Q: What does r2SCAN+rVV10 give for melt-quenched amorphous Te-Sb-Se-As (25 at.% Sb, 25 at.% Se and 5 at.% As, balance Te) (remark: a learned potential made the glass)?
A: The harmonic heat capacity at 100 K is 0.182 J/(g K), the harmonic heat capacity at 150 K is 0.203 J/(g K), the harmonic heat capacity at 200 K is 0.211 J/(g K), the harmonic heat capacity at 250 K is 0.216 J/(g K), the harmonic heat capacity at 300 K is 0.218 J/(g K) and the harmonic heat capacity at 400 K is 0.221 J/(g K).